Computed values

## orthorhombic SrZrO3 (Pnma), (010) surface
band alignment in G0W0 (on r2SCAN's bands) results
remark: from the mean of two faces 1.6 eV apart; about 1.6 eV more on a face of like energy
IP (G0W0, most stable surface): 6.36 eV
surface G0W0 electron affinity: 0.44 eV

## orthorhombic NaLa(CO3)2 (Pmc21), (010) surface
band alignment in G0W0 (on r2SCAN's bands) results
remark: a learned potential puts a cut that couldn't be used 0.09 J/m² lower
IP (G0W0, most stable surface): 7.96 eV
electron affinity χ of the lowest-energy surface from G_0W_0: -0.90 eV

## clinobarylite (BaBe2Si2O7), (010) surface
band alignment in G0W0 (on r2SCAN's bands) results
remark: about 0.6 eV less on a face of like energy
IP (G0W0, most stable surface): 8.83 eV
electron affinity χ of the lowest-energy surface from G_0W_0: -0.37 eV

## triclinic Lu4Hf3O12 (P-1), (112) surface
band alignment in G0W0 (on r2SCAN's bands) results
IP (G0W0, most stable surface): 8.05 eV
electron affinity χ of the lowest-energy surface from G_0W_0: 1.31 eV

## Tm4Zr3O12 (P-1), (111) surface
band alignment in G0W0 (on r2SCAN's bands) results
remark: 4f levels left out
IP (G0W0, most stable surface): 7.98 eV
electron affinity χ of the lowest-energy surface from G_0W_0: 1.48 eV

## pyrochlore La2Hf2O7 (Fd-3m), (211) surface
band alignment in G0W0 (on r2SCAN's bands) results
IP (G0W0, most stable surface): 6.85 eV
surface G0W0 electron affinity: 0.37 eV